Simulation summary

## OsSbTi (P4/nmm)
r2SCAN+rVV10 results
total magnetization: 0.00 μB per formula unit

## Au2InTb (Fm-3m)
r2SCAN+rVV10 results
remark: other calculations of this phase find no net moment
total magnetization: 6.12 μB per formula unit

## CaHMgP (P4/nmm)
DFT (r2SCAN) results
total magnetization: 0.00 μB per formula unit

## Cu2S4SiSr (P3121)
DFT (r2SCAN) results
total magnetization: 0.00 μB per formula unit

## L21 InPd2Y
DFT (PBEsol) results
total magnetization: 0.00 μB per formula unit

## CoCu5 (Cmmm)
DFT (r2SCAN) results
remark: another spin order may be lower
total magnetization: 1.77 μB per formula unit

## Ag2BeCl6 (C2)
r2SCAN+rVV10 results
total magnetization: 0.00 μB per formula unit

## CoFeNb10 (I4/mmm)
DFT (r2SCAN) results
remark: another spin order may be lower
total magnetization: 1.54 μB per formula unit

## CF5NS2 (P-1)
r2SCAN+rVV10 results
total magnetization: 0.00 μB per formula unit

## B2Ba3Te6 (R-3c)
DFT (r2SCAN) results
total magnetization: 0.00 μB per formula unit

## Y2Fe2O3S3 (P-4m2)
DFT (PBE) results
remark: another spin order may be lower
total magnetization: 4.33 μB per formula unit

## K2NiF4-type distrontium ruthenate
DFT (r2SCAN) results
total magnetization: 2.00 μB per formula unit

## N4PuSr2U (P2/m)
DFT (r2SCAN) results
total magnetization: 5.99 μB per formula unit

## Bi23Se24TcTe24 (Cm)
DFT (r2SCAN) results
remark: the magnetic order is undecided
total magnetization: 4.00 μB per formula unit

## In3O4 (Fd-3m)
DFT (r2SCAN) results
total magnetization: 0.00 μB per formula unit

## Ca3Au4(BF4)2F24 (P3)
r2SCAN+rVV10 results
total magnetization: 0.00 μB per formula unit

## TaVSn2S6TeSe (P3m1)
rVV10 results
remark: another spin order may be lower
total magnetization: 1.14 μB per formula unit

## BeLaPt (I41md)
DFT (r2SCAN) results
total magnetization: 0.00 μB per formula unit

## GeN16Si10Ti (Pm)
DFT (r2SCAN) results
total magnetization: 0.00 μB per formula unit

## KCr3Te3 (P63/m)
DFT (r2SCAN) results
total magnetization: 0.00 μB per formula unit

## F6InPV (P3)
mBJ results
remark: another spin order may be lower
total magnetization: 3.00 μB per formula unit

## BCaRu2Zn2 (P4/mmm)
DFT (r2SCAN) results
total magnetization: 0.38 μB per formula unit

## CaF8Hg6 (R-3m)
r2SCAN+rVV10 results
total magnetization: 0.00 μB per formula unit

## BeLi2P2 (P-421m)
DFT (r2SCAN) results
total magnetization: 0.00 μB per formula unit